First-principles data

- europium nickel antimonide (EuNi₂Sb₂) in I4/mmm, #139: r2SCAN total magnetic moment per formula unit 0.00 μB
- lanthanum uranium arsenide (LaUAs₂) in P4/mmm, #123: HSE06 (remark: another spin order may be lower) total magnetic moment per formula unit 2.84 μB